First-principles data

Li2CoSiO4 (space group I-4); r2SCAN+U; unit cell volume 164.2 Å³; number of formula units Z 2
orthorhombic VYO₃; PET-OMat-S (machine-learned potential); unit cell volume (20 atoms) 233.3 Å³
Pt₂ZrSe₄Te₂ (space group Cm); rev-vdW-DF2; unit cell volume 434.5 Å³; number of atoms in the cell 18
CdZn5Se6 (space group P3m1); vdW-DF-cx; unit cell volume 281.9 Å³; number of formula units Z 1
CsNbO3 (space group P4mm); r2SCAN+rVV10; unit cell volume (5 atoms) 88.50 Å³
Hf₂BiCsS₆ (space group C2/m); r2SCAN+rVV10; unit cell volume (40 atoms) 1250 Å³; volume per atom 31.26 Å³
CrV₆Ge (space group Pm-3); PET-OMat-S (machine-learned potential); unit cell volume 106.0 Å³; number of formula units Z 1
Sc3InN4 (space group Pm-3m); DFT (r2SCAN); unit cell volume 93.77 Å³; number of atoms in the cell 8
Nb₄Mn₂K₂O₁₃ (space group C2/m); PBE+U; unit cell volume 632.9 Å³; number of atoms in the cell 42; volume per atom 15.07 Å³
Ti₂CaPbO₆ (space group P4/mmm); MACE-MPA-0 (machine-learned potential); unit cell volume 121.3 Å³; number of formula units Z 1; volume per atom 12.13 Å³
HfCu₂P₂ (space group P-3m1); DFT (r2SCAN); unit cell volume (Z = 1) 75.78 Å³
TiNi₈GeSi₆ (space group R3); DFT (PBEsol); unit cell volume (hexagonal axes) 558.1 Å³; number of formula units Z 3
LiBaP (space group P6₃/mmc); DFT (r2SCAN); unit cell volume (Z = 2) 153.6 Å³; volume per atom 25.59 Å³
Hf₄C₂AsS (space group P-6m2); DFT (r2SCAN); unit cell volume 122.1 Å³; number of formula units Z 1
Hf3NbC2N2 (space group P4/mmm); DFT (r2SCAN); unit cell volume 94.02 Å³; number of atoms in the cell 8
BaSrHfPbO6 (space group F-43m); DFT (PBE); unit cell volume 609.4 Å³; number of atoms in the cell 40
VZrAs (space group I4/mmm); DFT (r2SCAN); unit cell volume 201.8 Å³; number of atoms in the cell 12
Rh₄Mg₃CaN₄ (space group I4/mmm); DFT (PBEsol); unit cell volume 313.0 Å³; number of formula units Z 2; volume per atom 13.04 Å³
HgAsP (space group P3m1); HSE06+D3(BJ); unit cell volume (3 atoms) 70.80 Å³
ZrHfSi₂Se₈ (space group I-4m2); DFT (PBE); unit cell volume 605.8 Å³; number of atoms in the cell 24; volume per atom 25.24 Å³
BaLa2Fe2O7 (space group I4/mmm); PBE+U; unit cell volume 328.8 Å³; number of formula units Z 2
AuRh₂Ge (space group P4/mmm); DFT (r2SCAN); unit cell volume (4 atoms) 59.12 Å³
Cd4S2SeTe (space group P3m1); DFT (r2SCAN); unit cell volume 228.9 Å³; number of formula units Z 1
Heusler LuCu2In (space group Fm-3m); PET-MAD-S 1.6 (machine-learned potential); unit cell volume 273.5 Å³; number of formula units Z 4
Ti3CoAl3Ge2 (space group P-62m); DFT (r2SCAN); unit cell volume 135.5 Å³; number of atoms in the cell 9
CeN (space group Fm-3m); PBE+D3; unit cell volume 126.3 Å³; number of atoms in the cell 8
Ru₅Ta₄Zr (space group P4/mmm); DFT (r2SCAN); unit cell volume (10 atoms) 161.4 Å³; volume per atom 16.14 Å³
MnScF6 (space group C2/m); r2SCAN+U; unit cell volume 600.0 Å³; number of formula units Z 4; volume per atom 18.75 Å³
ordered Sn₀.₁₂₅Si₀.₈₇₅C (space group P3m1); GFN1-xTB (tight binding); unit cell volume (16 atoms) 184.4 Å³
PbNi₄BaSi₂ (space group P-6m2); DFT (PBEsol); unit cell volume 135.2 Å³; number of formula units Z 1
SnAu₂STe₂ (space group P3m1); hybrid DFT (HSE06); unit cell volume (Z = 1) 142.0 Å³; volume per atom 23.66 Å³
InAl₃P₄ (space group P-43m); GFN1-xTB (tight binding); unit cell volume 181.1 Å³; number of formula units Z 1